Calculated properties

Hf6Al6N [Fd-3m] by r²SCAN -> average linear thermal expansion coefficient at room temperature 7.8 ×10⁻⁶ K⁻¹, average linear thermal expansion coefficient between 300 and 1000 K 8.4 ×10⁻⁶ K⁻¹, fully quasi-harmonic thermal expansion coefficient at room temperature 8.1 ×10⁻⁶ K⁻¹, average Gruneisen parameter at room temperature 1.44, isochoric temperature derivative of pressure at room temperature 3.1 MPa/K, zero-point lattice expansion ΔV/V 0.43 % of volume
monoclinic PdGaTeO6 [C2/c] by HSE -> calculated minimum direct energy gap 1.64 eV
BaSrCa4 [F-43m] by r²SCAN -> real part of the dielectric constant at a wavelength of 633 nm -8.8, ε″(633 nm) 6.4
monoclinic Sb2P4O13 [C2/c] by r2SCAN+rVV10 -> me* 1.70 m_0
Ti2Nb2GaC3 [P63/mmc] by r²SCAN -> interband contribution to ε2 at 0.5 eV 37, interband contribution to ε2 at 0.75 eV 32, interband contribution to ε2 at 1 eV 40, interband contribution to ε2 at 1.25 eV 36, interband contribution to ε2 at 1.5 eV 31, interband contribution to ε2 at 2 eV 29
triclinic C8H9NO5S [P-1] by r2SCAN+rVV10 -> E_form -0.5 eV per atom
V3Al [Pm-3n] by r²SCAN -> pressure coefficient of the highest-frequency mode 4.0 cm-1/GPa, Grüneisen parameter of the highest-frequency mode 1.45, lowest Grüneisen parameter among modes from 50 cm-1 upward 0.76, B 128 GPa
monoclinic CaBi [C2/m] by r2SCAN+rVV10 -> interband contribution to ε2 at 3 eV 11, interband contribution to ε2 at 5 eV 7.5